r2SCAN+D3(BJ) gives InGa5Se5S [Cm] (at 1 GPa) a largest Se–ligand distance in the first coordination shell of 2.626 Å and a change in cell volume of -3.194 %.